Calculated properties

According to DFT-PBEsol, β-As2Mg3 (space group P-3m1) has an entropy S at T = 298.15 K of 158.05 J/(mol K).
Measurements on Sr (Fm-3m) find a standard entropy of 54.39 J/(mol K) (298 K). According to DFT-PBEsol, hcp Sr (space group P63/mmc) has an entropy S at T = 298.15 K of 54.57 J/(mol K).
According to DFT-PBEsol, SrAl2Si2 (space group P-3m1) has an entropy S at T = 298.15 K of 134.20 J/(mol K).
At the DFT-PBEsol level, Mg2SiGeO6 (space group R3) shows an entropy S at T = 298.15 K of 125.8 J/(mol K), a n_avg (long-wavelength limit, mean over directions) of 1.843 and a Δn (ne − no) of -0.077.